Simulation summary

Task: estimate the r2SCANh result for HfBe8Sn7As16 (I-4, No. 82).
Answer: net magnetization 0.0 μB per atom

Q: What does r²SCAN give for MnFe3B2 (Pmmn, No. 59)?
A: The net magnetization is 1.6 μB per atom.

Q: What does r²SCAN give for LaCoRuGa2 (I-4m2, No. 119)?
A: The net magnetization is 0.0 μB per atom.

Q: What does r²SCAN give for Sr3PaTi2O9 (P-3m1, No. 164)?
A: The net magnetization is 0.1 μB per atom.